Calculated properties

We ran r2SCAN+rVV10 with HSE06 band edges on a Bi2GeTe4 (0001)/TaON (100) junction and found that its VBM of Bi2GeTe4 relative to TaON is 2.39 eV and its CBM of Bi2GeTe4 relative to TaON is -0.345 eV. When ScY5 (P-62m, #189) is calculated with r²SCAN, the occupation n_4d per Y atom is 2.1, the Y 4d-band center vs. EF (occupied states) is -1.00 eV, the occupation n_3d per Sc atom is 1.6 and the Sc 3d-band center vs. EF (occupied states) is -0.83 eV. When the (010) surface of SnTiO4 (Cm, #8) (top layer O, then TiSnO2) is calculated with r²SCAN, the energy of occupied surface states above the valence band maximum is 0.20 eV, the energy separation of unfilled surface states below the conduction-band bottom is 0.20 eV and the mean in-plane tensile surface stress is 1.3 N/m. We ran r2SCAN shifted to the HSE06 gap on Mo3KCsO10 (P-1, #2) and found that its long-wavelength refractive index is 1.95, its high-frequency dielectric constant ε∞ is 3.82, its index of refraction n for 589 nm light is 2.01, its double refraction at long wavelengths is 0.086, its Δn(589 nm) is 0.090 and its Abbe number Vd is 25. When C14 Laves phase Co2Nb is calculated with r²SCAN, the g(EF) is 1.17 per eV per atom. When the (010) surface of GaInSe3 (Cc, #9) (17.9 Å thick) is calculated with HSE, the surface IP is 6.42 eV. When the (0001) surface of Nb3Tl5Se6 (P31m, #157) is calculated with r2SCAN+rVV10, the surface energy σ is 0.26 J/m². We ran r²SCAN on Rh4Ca3Sb4 (Immm, #71) and found that its unscreened free-carrier plasma energy ħω_p is 3.15 eV, its minimum principal-axis bare plasma energy ħω_p,min is 2.73 eV, its first (lowest) plasmon energy is 15.57 eV, its solar absorptance αs (opaque) is 50 %, its luminous transmittance T_lum for a 10 nm thin film is 31 % and its width of the energy range where the principal components of Re ε differ in sign is 0.00 eV.